Computed values

According to r2SCAN+rVV10, Tl2BaSnTe4 (I-42m) has a volume of the conventional unit cell (16 atoms) of 561.8 Å³.
According to PET-OMat-S (machine-learned potential), Lu3RuGa2Zn3 (P-62m) has a volume of the conventional unit cell of 170.9 Å³, a number of formula units Z of 1 and a volume per atom of 18.98 Å³.